First-principles data

According to HSE06 hybrid DFT, a neutral Mg interstitial (Mg<sub>i</sub>) in tetragonal Mg<sub>4</sub>In<sub>4</sub>Sn (space group No. 139) (27-site supercell) has an electronic density of states near the Fermi level (within about 0.4 eV) of 0.332 states/eV per atom. At the HSE06+SOC level, holes in orthorhombic CaZn<sub>3</sub>O<sub>4</sub> (space group No. 38) shows a Seebeck coefficient α for a doping density of 1e+18/cm³ at 900 K of 830 μV/K, a Seebeck coefficient α for a doping density of 1e+19/cm³ at 900 K of 632 μV/K, a Seebeck coefficient α for a doping density of 1e+20/cm³ at 900 K of 435 μV/K and a Seebeck coefficient α for a doping density of 1e+21/cm³ at 900 K of 243 μV/K. According to r2SCAN meta-GGA, AuCoNNi2 (space group #123) has a product of resistivity and electron mean free path along the least favourable axis of 16.3 ×10⁻¹⁶ Ω m² and a spin polarization of the current of 10 %. At the r2SCAN meta-GGA level, tetragonal CaFeRuAs<sub>2</sub> (space group No. 119) shows a shortest Fe–As distance of 2.42 Å, a shortest Ru–As distance of 2.42 Å and a shortest Ca–As distance of 3.20 Å. According to r2SCAN meta-GGA, orthorhombic NiPd<sub>3</sub> (space group No. 58) has a ΔE<sub>f</sub> of 0.01 eV/atom. At the r2SCAN meta-GGA level, tetragonal Zr<sub>2</sub>NiPdCu<sub>2</sub>In<sub>2</sub> (space group No. 115) (remark: metallic, and in good metals electrons carry most of the heat) shows an electronic heat conductivity λ<sub>e</sub> at room temperature by the Wiedemann–Franz–Lorenz law of 24 W/(m K), a Pugh's ductility index (B/G) of 2.77, a compressional wave velocity of 4.85 km/s, a transverse speed of sound of 2.40 km/s, an average sound velocity of 2.69 km/s, a θ<sub>Debye</sub> of 315 K and an amorphous limit of the lattice thermal conductivity of 0.83 W/(m K). According to r2SCANh, tetragonal NbIr (space group No. 123) has an elastic stiffness coefficient c<sub>33</sub> of 504 GPa, an elastic stiffness coefficient c<sub>44</sub> of 135 GPa and an elastic stiffness coefficient c<sub>66</sub> of 46.2 GPa. At the r2SCAN meta-GGA level, the 119Sn Mössbauer effect in monoclinic Sr<sub>2</sub>Sn(OH)<sub>8</sub> (space group No. 14) shows a Sn IS vs. CaSnO<sub>3</sub> or SnO<sub>2</sub> of 0.11 mm/s, a Sn Mössbauer ΔE<sub>Q</sub> of 0.38 mm/s, an EFG tensor eigenvalue V<sub>zz</sub> for Sn of -4.02 ×10²¹ V/m² and a quadrupole asymmetry parameter for tin of 0.94. At the r2SCAN meta-GGA level, GdYO2Se (space group P3m1) shows a distance to the convex hull of 2 meV per atom, a cohesive energy (E<sub>coh</sub>) of 6.65 eV/atom and a crystal density of 6.71 g cm⁻³. According to PET-OMat-S (machine-learned potential), orthorhombic CoPdNi<sub>4</sub> (space group No. 65) (under biaxial strain of +0.75% in the (001) plane) has a frequency of the lowest Γ-point optical mode (negative values denote imaginary frequencies) of 140.1 cm⁻¹. At the AM05 level, rhombohedral Sc<sub>2</sub>InN (space group No. 166) (ε_[0001] = +2%, uniaxial) shows an electronic density of states near the Fermi level (within about 0.2 eV) of 0.531 states/eV per atom and an average band velocity magnitude at E<sub>F</sub> of 4.425 10⁵ m/s. According to PET-MAD-S 1.6 (machine-learned potential), InPt2Te3 (space group P-3m1) has a frequency of the lowest Γ-point optical mode (negative values denote imaginary frequencies) of 41.07 cm⁻¹. At the r2SCAN meta-GGA level, Mg2Cu6Sb5 (space group I4/mmm) shows a shortest Cu–Sb distance of 2.57 Å and a shortest Mg–Cu distance of 2.79 Å. According to HISS, tetragonal ordered Ga<sub>0.8</sub>Al<sub>0.2</sub>N (space group No. 82) has a frequency of the lowest Γ-point optical mode (negative values denote imaginary frequencies) of 210.5 cm⁻¹. At the r2SCAN+rVV10 with HSE06 band edges level, a N-for-S substitution (N<sub>S</sub>) in orthorhombic Ba<sub>2</sub>BiInS<sub>5</sub> (space group No. 36) (4a site at x = 0, y = 0.04, z = 0.63, growth conditions giving the lowest defect formation energy) (remark: further charges may be stable) shows a defect formation energy E^f for a mid-gap Fermi level of 3.04 eV. At the r2SCAN meta-GGA level, cubic ScMgPdPt (space group No. 216) shows an unscreened Drude ħω_p of 6.28 eV, a first (lowest) plasmon energy of 11.11 eV, a −ε<sub>1</sub>/ε<sub>2</sub> at 633 nm of 1.1, a percentage of solar radiation absorbed by an opaque slab of 30 %, a T<sub>vis</sub> of a 10 nm film of 48 % and an avg. Im ε<sub>inter</sub> for λ from 800 to 2500 nm of 33.